DFT results

CsHgPd2F8 [P-1] was studied in HSE06 hybrid DFT, where its magnitude of the largest Pd magnetic moment within atomic spheres equals 0.30 Bohr magnetons.
trigonal nickel vanadium bromide (NiVBr6) [No. 162] was studied in HSE06 hybrid DFT, where its magnitude of the largest Ni magnetic moment within atomic spheres equals 1.62 Bohr magnetons and its magnitude of the largest V magnetic moment within atomic spheres equals 1.08 Bohr magnetons.
Within HSE06 hybrid DFT, CaTcO4 [I41/a] is found to have a magnitude of the largest Tc magnetic moment within atomic spheres of 0.43 Bohr magnetons.
Within HSE06 hybrid DFT, trigonal magnesium tin vanadium fluoride (MgSnVF6) [No. 163] is found to have a magnitude of the largest V magnetic moment within atomic spheres of 2.28 Bohr magnetons.
monoclinic barium silver magnesium fluoride (BaAgMgF6) [No. 12] was studied in HSE06 hybrid DFT, where its magnitude of the largest Ag magnetic moment within atomic spheres equals 0.62 Bohr magnetons.
Within HSE06 hybrid DFT, tetragonal manganese rhodium oxide (MnRhO4) [No. 109] is found to have a magnitude of the largest Rh magnetic moment within atomic spheres of 0.49 Bohr magnetons and a magnitude of the largest O magnetic moment within atomic spheres of 0.15 Bohr magnetons.
cubic radium iron tantalum oxide (Ra2FeTaO6) [No. 225] was studied in HSE06 hybrid DFT, where its magnitude of the largest Fe magnetic moment within atomic spheres equals 4.11 Bohr magnetons.
YbCuW2O8 [P2/c] was studied in HSE06 hybrid DFT, where its magnitude of the largest Yb magnetic moment within atomic spheres equals 0.98 Bohr magnetons.